Formula	Symmetry	Functional	Plasma frequency [eV]	Rms Fermi velocity [×10⁵ m/s]	Resistivity times mean free path [×10⁻¹⁶ Ω m²]	Lowest plasma frequency [eV]	Highest plasma frequency [eV]	Resistivity times mean free path along best axis [×10⁻¹⁶ Ω m²]
Ag<sub>6</sub>Zn<sub>5</sub>Al	Cmmm	r2SCAN	8.26	13.6	10.1	8.11	8.53	9.45